First-principles data

Calculations on GeSi (P6_3/mmc, #194) with DFT (PBEsol) yield a unit-cell volume of 171.2 Å³, a number of atoms in the cell of 8 and a volume per atom of 21.40 Å³.
With DFT (r2SCAN), we obtain for the Rh-Ir-Cu compound Rh2Ir2Cu (R-3m, #166) a cell volume (hexagonal axes) of 203.8 Å³ and a number of atoms in the cell of 15.
Calculations on RbVCl5 (rubidium vanadium chloride) (Imm2, #44) with r²SCAN+U+rVV10 yield a cell volume V of 469.6 Å³ and a number of atoms in the cell of 14.
With DFT (PBEsol), we obtain for the Ba-Sr-Pd compound Ba2SrPd (Immm, #71) a cell volume (8 atoms) of 363.0 Å³.
Calculations on rock-salt GeC (Fm-3m) with DFT (PBEsol) yield a conventional cell volume of 81.70 Å³ and a number of formula units Z of 4.
Calculations on CdHgZnS3 (cadmium mercury zinc sulfide) (Imm2, #44) with PET-OMat-S (machine-learned potential) yield a volume of the conventional unit cell (12 atoms) of 291.3 Å³.
With DFT (PBEsol), we obtain for Ga7AlP6Sb2 (Pm) a unit cell volume of 352.9 Å³ and a number of formula units Z of 1.
With EAM (force field), we obtain for the Ti-Al-Mo compound TiAlMo12 (P2/m, #10) a cell volume V (Z = 1) of 222.7 Å³.
Calculations on ScSi (scandium silicide) (P2_1/m, #11) with DFT (PBEsol) yield a volume of the conventional unit cell (Z = 2) of 70.67 Å³.
Calculations on Cs4Ge(P2Se6)2 (Pca21) with B3LYP (remark: it relaxed far from the starting structure) yield a cell volume of 3347 Å³ and a number of formula units Z of 4.
With mBEEF, we obtain for CaGeS4Zn (I-4, #82) a cell volume (Z = 2) of 322.3 Å³.
With DFT (PBEsol), we obtain for PoSc (P6_3/mmc, #194) a unit-cell volume of 107.9 Å³ and a number of formula units Z of 2.
Calculations on the W-Al compound WAl5 (R32, #155) with r²SCAN+SOC yield a unit cell volume (hexagonal axes, 18 atoms) of 272.1 Å³.
Calculations on the Nb-Ni-Sn compound NbNiSn (F-43m, #216) with DFT (r2SCAN) yield a volume of the unit cell (Z = 4) of 213.2 Å³.
Calculations on Zn2ScGa3O8 (zinc scandium gallium oxide) (R-3m, #166) with SevenNet-0 (machine-learned potential) yield a cell volume V (hexagonal axes) of 469.7 Å³ and a number of formula units Z of 3.
With OFR2, we obtain for GaBiS2 (gallium bismuth sulfide) (P2/c, #13) a cell volume of 177.6 Å³ and a number of atoms in the cell of 8.
Calculations on F8GeSr2 (C2/m, #12) with DFT (r2SCAN) yield a cell volume V (22 atoms) of 324.7 Å³.
With rSCAN, we obtain for CuAu-I-type AsGa2Sb a cell volume V (4 atoms) of 103.1 Å³ and a volume per atom of 25.77 Å³.
With PW91, we obtain for CGe3Si4 (P-43m, #215) a unit cell volume (8 atoms) of 148.5 Å³.
Calculations on Cu2MgAl2Te5 (copper magnesium aluminum telluride) (Cm, #8) with DFT (r2SCAN) yield a volume of the conventional unit cell of 572.0 Å³ and a number of formula units Z of 2.
With MACE-MPA-0 (machine-learned potential), we obtain for the Pd-Ni-In compound PdNiIn3 (P-3m1, #164) a cell volume (Z = 2) of 194.6 Å³ and a volume per atom of 19.46 Å³.
With DFT (r2SCAN), we obtain for the La-Au-Al compound La3Au4Al4 (Immm, #71) a unit-cell volume of 505.8 Å³, a number of formula units Z of 2 and a volume per atom of 22.99 Å³.
Calculations on K2Ba2BiSb (P-4m2) with DFT (LDA) yield a conventional cell volume of 530.0 Å³ and a number of formula units Z of 2.
Calculations on GaSeF (P21/m) with r²SCAN+D3(BJ) yield a unit cell volume of 124.9 Å³ and a number of atoms in the cell of 6.